| compound | theory | remark | volumetric mass density [g/cm3] | formation energy [eV atom⁻¹] |
|---|---|---|---|---|
| nickel-hafnium-aluminum glass (52 at.% Ni, 35 at.% Hf and 13 at.% Al) | r2SCAN | a learned potential made the glass | 10.848 | -0.423 |